Computed values

BaPd2As2 (P4/nmm) / r²SCAN / wavelength of the dip in R(λ): 460 nm / reflectance at the dip: 22 %